Simulation summary

Crystal & Symmetry & Method & Remark & Result \\
\hline
Li2NdIn & Fm-3m & PET-OMat-S (machine-learned potential) & not the ground state & unit-cell volume (Z = 4) 344.3 Å³ \\
SmScIr4 & F-43m & GGA-PBEsol & - & unit-cell volume (Z = 4) 411.6 Å³ \\
CoZnAl & Fdd2 & r²SCAN & - & unit-cell volume (Z = 8) 297.6 Å³ \\
211 MAX phase Hf$_2$AlC & - & r²SCAN & - & unit-cell volume (8 atoms) 132.3 Å³ \\
triclinic LaB$_2$O$_4$Cl & P-1, #2 & GGA-PBEsol & - & unit-cell volume 213.0 Å³; number of atoms in the cell 16 \\
orthorhombic intermetallic BaZnSn & Cmcm, #63 & PET-OMat-S (machine-learned potential) & - & unit-cell volume (12 atoms) 389.1 Å³ \\
LiAsN2 & Pna21 & r²SCAN & - & unit-cell volume (16 atoms) 173.4 Å³ \\
cubic intermetallic TiPdPb & F-43m, #216 & PET-OMat-S+D3(BJ) (machine-learned potential) & - & unit-cell volume (12 atoms) 242.0 Å³ \\
monoclinic Th$_2$NAsO & P2/m, #10 & HSE & - & unit-cell volume (10 atoms) 197.2 Å³ \\
monoclinic intermetallic TiAl$_5$ & C2/m, #12 & GGA-PBEsol & - & unit-cell volume 192.6 Å³; number of formula units Z 2; volume per atom 16.05 Å³ \\
CaAl2Si2O8 & P-3 & rigid-ion Morse (force field) & - & unit-cell volume 161.5 Å³; number of atoms in the cell 13 \\
tetragonal indium monoselenide (InSe) & P4$_1$2$_1$2, #92 & r²SCAN & - & unit-cell volume (Z = 8) 592.1 Å³ \\
TlOH & P21 & r2SCAN+rVV10 & - & unit-cell volume 95.76 Å³; number of formula units Z 2 \\
monoclinic Cu$_3$Mn$_2$O$_5$F & Cm, #8 & r2SCAN+rVV10 & - & unit-cell volume 233.2 Å³; number of atoms in the cell 22 \\
In2GaAsP2 & I-4m2 & r2SCAN+SOC & - & unit-cell volume (12 atoms) 295.8 Å³ \\
tetragonal germanium(II) oxide (GeO) & P4/nmm, #129 & optB86b-vdW & - & unit-cell volume 56.89 Å³; number of atoms in the cell 4 \\